copper indium titanium sulfide CuInTiS4 in Imma by HSE06+SOC => intrinsic σ/τ at room temperature 2.1e-05 ×10¹⁸ per Ω m s, intrinsic σ/τ at 600 K 0.016 ×10¹⁸ per Ω m s, intrinsic σ/τ at 900 K 0.21 ×10¹⁸ per Ω m s
ordered Hf0.8Ti0.2S0.8Se1.2 in P3m1, V_Hf (q = 0) (site 1 of 4), 45 atoms/cell by r2SCAN+D3(BJ) => mean outward displacement of first-shell atoms from the defect site 0.426 Å, largest host-atom relaxation distance 0.872 Å
C7H6N2O8 in C2 by HSE => computed smallest direct band-gap energy Eg,dir 3.47 eV, computed band-gap energy (incl. SOC) 3.30 eV
strontium bismuth antimonide Sr2Bi4Sb in Fmmm by r2SCAN+rVV10 => L* (CIELAB colour) 90, colour parameter a* 1, b* 13, chroma C* 13
MoFe3B4 in Pm by r²SCAN => modulus of elasticity in shear 160 GPa, Young's modulus 392 GPa
C14H14Cl2N2O4Zn in C2/c by r2SCAN+rVV10 shifted to the HSE06 gap => RI (long-wavelength limit) 1.74, electronic contribution to the dielectric constant 3.04, index of refraction at 589 nm 1.79, double refraction at long wavelengths 0.133, refractive-index anisotropy at 589 nm 0.150, V-number 22
intermetallic TiAgAl2 in P-6m2 by LDA => formation energy from the elements -0.25 eV/atom
intermetallic HfZr5 in Cmmm by r²SCAN => computed band-gap energy (incl. SOC) 0.00 eV
Rb(O2)3 in C2/c by r²SCAN => mass density 2.82 g/cc, decomposition energy ΔEd (compound minus competing phases) -16 meV per atom, E_coh per atom 2.98 eV/atom
terbium iron oxide TbFeO3 in R3c by r2SCAN+U, with HSE06's ε∞ => wavenumber of the highest vibrational mode at the Brillouin zone center with TO–LO splitting 670 cm⁻¹
copper aluminum sulfide CuAl2S4 in I-42m by r²SCAN => ωp 1.70 eV, rms electron group velocity at EF 2.30 ×10⁵ m/s, ρ0 × λ 42.2 ×10⁻¹⁶ Ω m², minimum plasma frequency 1.03 eV, Drude plasma energy (maximum over directions) 1.95 eV, figure of merit ρλ along the optimal transport axis 33.6 ×10⁻¹⁶ Ω m²
calcium hafnium nitride CaHf5N6 in C2/m by r²SCAN => unscreened intraband plasma energy 6.17 eV, smallest eigenvalue of the unscreened plasma frequency tensor 5.53 eV, lowest plasmon frequency 2.86 eV, width Δ(ħω) of the transparency band above the plasmon 0.22 eV, negative of the ratio of the real to the imaginary part of the permittivity at 633 nm 4.8, solar absorptance of an opaque sample 20 %
ytterbium oxide Yb2O3 in Ia-3 by r²SCAN => hole effective density of states (Nv) at room temperature 3.6e+20 per cm³, E(VB) − E(VB−1) in the spin channel of the valence-band maximum 0.00 eV, energy distance to the opposite-spin VBM 0.14 eV
intermetallic Zr3Pd4Bi4 in I-42m, 300 K by r²SCAN => cubic anharmonic force as a percentage of the harmonic force at classical thermal displacements 16, four-phonon percentage of the total scattering rate of heat-carrying phonons 4, percentage contribution of tunneling to thermal conductivity 1
TiSi17N24 in Pm, start: r²SCAN by GW (G₀W₀@r2SCAN) => computed band gap Eg 4.21 eV
silver lead bromide AgPbBr3 in Pm by r²SCAN (remark: without LO-TO splitting) => maximum zone-center phonon frequency (no LO-TO splitting) 152 cm⁻¹